Calculated properties

self-consistent phonons (a learned potential corrected by r2SCAN, on DFT's structure as the potential relaxed it when warm) predicts that chalcopyrite BeGeP2 (temperature: 300) has a SCPH lowest static phonon frequency of the superlattice at 300 K with an interatomic potential corrected to the r2SCAN level of 72 cm^-1, a lowest static phonon frequency among unit-cell-doubling modes at 300 K from SCPH using an r²SCAN-corrected interatomic potential of 103 cm^-1, a static ω(Γ) of the lowest optical branch at T = 300 K (SCPH, ML potential corrected to r2SCAN) of 142 cm^-1, a static frequency of the lowest zone-center optical phonon, if polar, at 300 K (SCPH, r2SCAN-corrected potential) of 142 cm^-1, a degree of anharmonicity at 300 K with zero-point vibrations included (SCPH, ML potential corrected to r2SCAN) of 0.18 and a volume at 300 K from SCPH with an r2SCAN-corrected machine-learned potential of 17.62 A^3/atom.